DFT results

Compound; Symmetry; System; Theory; Result; measured
Cr2OS2; P4/mmm; -; DFT (PBE); "density 2.80 g/cm^3; cohesive energy of the solid 4.51 eV atom⁻¹"; -
Li2BeGeO4; C2221; -; r²SCAN+rVV10; magnetic moment 0.00 μB/atom; -
NaN3; C2/m; -; vdW-DF-C09; enthalpy of formation -0.41 eV atom⁻¹; NaN3 (R-3m): formation enthalpy 21 kJ/mol
wurtz-stannite AgCd2GaSe4; Pmn21; -; HSE06+D3; magnetic moment 0.00 μB/atom; -
Rb2Li3GaO4; Ibam; -; r²SCAN, of the electrons alone, at long wavelengths; "refractive index (RI) 1.701; birefringence 0.001"; -
Pt3PbP; P4mm; -; DFT (r2SCAN); magnetic moment 0.00 μB/atom; -
ReOCl3 (rhenium oxytrichloride); P2/m; -; DFT (r2SCAN); "highest magnetic moment on any atom 0.36 Bohr magnetons; μ0M 0.00 T; energy by which FM order is favored over the best competing order -3 meV per magnetic atom"; -
In2AlN3; P3m1; -; AM05; average volume per atom 13.8 Å³/atom; -
ordered W0.5Mo0.5Te2; Pmn21; atomically thin sheet, thickness of 4 layers; r²SCAN+rVV10; cleavage energy 0.35 J m⁻²; -
CsMnH3; P63/mmc; -; r²SCAN+rVV10; "density 4.09 g/cm^3; cohesive energy of the solid 2.42 eV atom⁻¹"; -
MnRuBr5; P1; -; r²SCAN+U+rVV10; magnetic moment 0.00 μB/atom; -
BaAg4PbS4; P-3m1; -; an optimally tuned hybrid (PBE-based); "short-range HFX fraction αSR (tuned) 20.5 %; spread Ω of the Wannier function used in the optimal tuning 3.50 Å²"; -